Computed values

Task: estimate the self-consistent phonons (a learned potential corrected by r2SCAN, on DFT's structure as the potential relaxed it when warm) result for SbAs [P2₁3] (temperature: 300).
Answer: SCPH lowest static phonon frequency of the superlattice at 300 K with an interatomic potential corrected to the r2SCAN level 19 cm⁻¹, static frequency of the softest cell-doubling mode at 300 K (SCPH, r2SCAN-corrected potential) 26 cm⁻¹, lowest static optical phonon frequency at Γ (SCPH, r²SCAN-corrected potential, 300 K) 38 cm⁻¹, anharmonicity score σ^A with quantum zero-point fluctuations at 300 K from SCPH using an r2SCAN-corrected machine-learned potential 0.20, SCPH phonon free energy at 300 K using a machine-learned potential corrected to r2SCAN -48.3 meV atom⁻¹ and SCPH phonon entropy Sph(300 K) from an ML potential with an r²SCAN correction 83.0 J/(mol K)

Task: estimate the self-consistent phonons (a learned potential corrected by r2SCAN, on DFT's structure as the potential relaxed it when warm) result for Ba₁₀Sb₄O₃ [I4/mmm] (temperature: 300).
Answer: SCPH lowest static phonon frequency of the superlattice at 300 K with an interatomic potential corrected to the r2SCAN level 14 cm⁻¹, static frequency of the softest cell-doubling mode at 300 K (SCPH, r2SCAN-corrected potential) 14 cm⁻¹, lowest static optical phonon frequency at Γ (SCPH, r²SCAN-corrected potential, 300 K) 26 cm⁻¹, anharmonicity score σ^A with quantum zero-point fluctuations at 300 K from SCPH using an r2SCAN-corrected machine-learned potential 0.29, SCPH phonon free energy at 300 K using a machine-learned potential corrected to r2SCAN -66.3 meV atom⁻¹ and SCPH phonon entropy Sph(300 K) from an ML potential with an r²SCAN correction 792 J/(mol K)